DFT results

Within r²SCAN+rVV10, AgZn₂AlO₄ (Pmn2₁) is found to have a unit cell volume of 193.1 Å³ and a number of atoms in the cell of 16. Ca2Cd2SiGe (Imma) was studied in r²SCAN+D3(BJ)-ATM, where its unit cell volume equals 553.9 Å³ and its number of formula units Z equals 4. Within GGA-PBEsol, Cd2Mg5Te7 (R3m) is found to have a unit cell volume (hexagonal axes, Z = 3) of 1411 Å³ and a volume per atom of 33.60 Å³. AlCu (P4/mmm) was studied in GGA-PBEsol, where its unit cell volume (Z = 1) equals 26.06 Å³ and its volume per atom equals 13.03 Å³. Within r²SCAN+U, Ba₂CeMnO₅ (Imma) is found to have a unit cell volume (Z = 4) of 621.4 Å³. Within r²SCAN, ScNi₄Cd (F-43m) is found to have a unit cell volume (24 atoms) of 316.0 Å³. BiCuPdS3 (P212121) was studied in r²SCAN+rVV10, where its unit cell volume equals 479.3 Å³ and its number of atoms in the cell equals 24. Within r²SCAN+rVV10, Tl₃AgTe₂ (P2₁/c) is found to have a unit cell volume (24 atoms) of 733.4 Å³. TiFe₃Co₈Al₄ (R-3m) was studied in r²SCAN, where its unit cell volume (hexagonal axes, 48 atoms) equals 554.9 Å³. Within r²SCAN, hexagonal Pd₂Ge is found to have a unit cell volume of 135.6 Å³ and a number of atoms in the cell of 9. Within GGA-PBEsol, V3P2Se3 (P-62m) is found to have a unit cell volume of 125.6 Å³, a number of atoms in the cell of 8 and a volume per atom of 15.71 Å³. Within revTPSS, Sc₂Se₃ (R-3c) is found to have a unit cell volume (hexagonal axes, Z = 6) of 726.7 Å³.